First-principles data

Q: What does r2SCAN+rVV10 give for TaAu2AgTe4 (space group P-42c, #112)?
A: The net moment is 0.00 μB/formula unit.

Task: estimate the r²SCAN result for SnZrO4 (space group Pmn2_1, #31).
Answer: magnetic moment per formula unit 0.00 μB

Task: estimate the PBEsol result for CdMnPI (space group P3m1, #156) (remark: another spin order may be lower).
Answer: magnetic moment per formula unit 4.03 μB

Q: What does r²SCAN give for CdAu2Sm2 (space group P4/mbm, #127) (remark: 4f moments left out)?
A: The net magnetic moment is 0.00 μB/formula unit.

Task: estimate the r²SCAN result for AlScMgCa2SiO8 (space group P2_1/m, #11).
Answer: total spin moment 0.00 μB/formula unit

Q: What does r²SCAN give for AlPt2La (space group Pnma, #62)?
A: The net moment per formula unit is 0.00 μB.

Q: What does HSE06 give for GaBeCuTe3 (space group C222_1, #20)?
A: The net magnetic moment is 0.00 μB per formula unit.

Q: What does r2SCAN+U give for MoO5P (space group Cc, #9)?
A: The magnetic moment is 0.00 μB/formula unit.

Task: estimate the r²SCAN result for Cu3GeO4 (space group Pmn21).
Answer: magnetic moment 1.00 μB per formula unit

Q: What does r2SCAN+SOC give for Fe2CsSb2 (space group I4/mmm, #139) (remark: another spin order may be lower)?
A: The total magnetic moment per formula unit is 4.40 μB.

Q: What does r²SCAN give for InCdMgLi (space group I-4m2, #119)?
A: The total spin moment per formula unit is 0.00 μB.

Q: What does PBE give for CoLaO3 (space group R-3c, #167) (remark: other calculations of this phase find no net moment)?
A: The magnetic moment per formula unit is 1.30 μB.